{"formula": "BaCdV₂O₆", "sg": "No. 225", "xc": "r²SCAN", "magnetic moment per atom [Bohr magnetons per atom]": 0.20}
{"formula": "InHBr₂", "sg": "No. 71", "xc": "r²SCAN", "magnetic moment per atom [Bohr magnetons per atom]": 0.00}
{"formula": "Ni₅PtZn₂", "sg": "No. 139", "xc": "r²SCAN", "magnetic moment per atom [Bohr magnetons per atom]": 0.35}
{"formula": "BaCN₂", "sg": "No. 194", "xc": "GGA-PBEsol", "magnetic moment per atom [Bohr magnetons per atom]": 0.00}